Calculations on MgNi4Zn5 in P4/mmm with r²SCAN (remark: elastically unstable) yield a stiffness matrix element C$_{11}$ of 141 GPa, a stiffness matrix element C$_{12}$ of 144 GPa, a stiffness matrix element C$_{13}$ of 99.0 GPa, a stiffness matrix element C$_{33}$ of 156 GPa, a stiffness matrix element C$_{44}$ of 99.5 GPa and a stiffness matrix element C$_{66}$ of 104 GPa.
Calculations on SrRu$_3$O$_9$ in P2$_1$/m with r²SCAN yield a mass per unit volume of 5.60 g/cm^3, an energy relative to the most stable decomposition products of 53 meV/atom, a crystal binding energy relative to isolated atoms of 4.94 eV per atom and an electronic density of states at the Fermi level N(E$_F$) of 0.38 per eV per atom.
With r²SCAN, we obtain for TaFe$_2$Ru in P4mm an average Bader volume of Ta of 13.3 Å3, an average Bader volume of Fe of 12.3 Å3 and an average Bader volume of Ru of 17.3 Å3.
With r²SCAN, we obtain for Rh$_4$ZnGe$_2$ in P4/mmm a Rh 4d contribution to N(E$_F$) in states per eV per Rh atom of 0.42, a Zn 3d contribution to N(E$_F$) in states per eV per Zn atom of 0.013, a Ge 4s contribution to N(E$_F$) in states per eV per Ge atom of 0.030 and a Ge 4p contribution to N(E$_F$) in states per eV per Ge atom of 0.16.
Calculations on the FeRhPd(110) surface in P4/nmm (5.7 Å thick layer) with BLYP (remark: doubtful: it includes the strain energy of another functional's geometry) yield a surface energy σ of 1.38 J/m^2.
With r2SCAN+rVV10, we obtain for Hf-Lu-Al-O-N glass (cation ratio Hf:Lu:Al = 83:12:5, N/(N+O) = 0.5) (remark: a learned potential made the glass; this method failed its lab check; its conductivities tend to be low) an Allen–Feldman κ at 600 K of 0.922 W m-1 K-1.
With r²SCAN, we obtain for ZrCuSiAs-type LaMnAsO in P4/nmm a T$_{MFA}$ of 1420 K, a Weiss constant θ of -2470 K, a bandwidth of spin-wave excitations of 158 meV and a speed of the fastest magnons of 28 km/s.
With HSE06, we obtain for Ni$_6$Zn$_2$Ge in P-62m a computed band gap of 0.00 eV.
Calculations on InSnSb in P3m1 (under uniaxial strain of +1.5% in the [0001] direction) with PBEsol yield a lowest ω$_{opt}$(Γ) (< 0 if imaginary) of 84.09 cm⁻¹.
With LAK, we obtain for Be4Mg2SeTe5 in Cm (remark: doubtful) a harmonic average of the effective mass of holes over crystal directions of 0.404 m_e.
With HSE06, we obtain for Sr$_2$Co(SeO$_3$)$_3$ in P-1 a computed band gap of 4.58 eV.
Calculations on MoOSeCl$_7$ in P-1 with r2SCAN+U+rVV10 yield a mean net atomic charge of Mo from Bader analysis of 2.24 e, a mean net atomic charge of O from Bader analysis of -0.70 e, a mean net atomic charge of Se from Bader analysis of 1.33 e and a mean net atomic charge of Cl from Bader analysis of -0.41 e.